Simulation summary

[r2SCAN+rVV10] Sr5Al2As6(110) (space group Pbam), terminated by a half layer of Sr over Al and, on the other side, terminated by a half layer of Sr over As: surface energy averaged over both terminations = 0.81 J/m2, occupied surface-state level above the bulk VBM = 0.28 eV, mean tensile surface stress τ (in-plane average) = 0.6 N/m
[r²SCAN] BaMg2Ge2 (space group I4/mmm), (101) surface, ending in Mg over Ge and, on the other side, ending in Ba over Mg: surface energy averaged over both terminations = 0.95 J/m2, mean tensile surface stress τ (in-plane average) = 0.7 N/m
[r²SCAN] HfCuGe2(001) (space group P4/nmm), terminated by 2 Ge over Hf and, on the other side, terminated by Hf over Ge: surface energy averaged over both terminations = 1.78 J/m2, mean tensile surface stress τ (in-plane average) = -0.1 N/m
[r²SCAN] Mg3Mo2Al18(110) (space group Fd-3m), terminated by 3 Al over 2 Al and, on the other side, terminated by Mg2MoAl4 over 3 Al: surface energy averaged over both terminations = 1.28 J/m2, mean tensile surface stress τ (in-plane average) = 1.5 N/m
[r²SCAN] Sc3ZrSn2C2(10-10) (space group P3m1), terminated by Sn (out of Sc2Sn) over ScZr (out of ScZrSn) and 2 C and, on the other side, terminated by Sn (out of ScZrSn) over 2 Sc (out of Sc2Sn) and 2 C: surface energy averaged over both terminations = 1.34 J/m2, mean tensile surface stress τ (in-plane average) = 1.5 N/m
[r²SCAN] Cs9Tl4O3 (space group I23), (110) surface, ending in Cs over Cs, O (out of CsO) and 2 Cs and, on the other side, ending in Cs (out of CsO) over Tl, Cs, TlO and Cs2Tl4: surface energy averaged over both terminations = 0.20 J/m2, mean tensile surface stress τ (in-plane average) = 0.1 N/m
[r2SCAN+rVV10] CuGaGeTe4(001) (space group I-4), terminated by a half layer of Te over Ga and, on the other side, terminated by a half layer of Te over CuGe: surface energy averaged over both terminations = 0.72 J/m2, mean tensile surface stress τ (in-plane average) = 0.3 N/m
[r²SCAN] CuGeSiP3(001) (space group Cm), terminated by Cu over P and, on the other side, terminated by P over Si: surface energy averaged over both terminations = 1.10 J/m2, mean tensile surface stress τ (in-plane average) = 2.8 N/m